Computed values

DFT-HSE06 run on NbMo2S4 (space group C2/m) (remark: doubtful: it includes the strain energy of another functional's geometry) finished: formation energy per atom = -0.85 eV/atom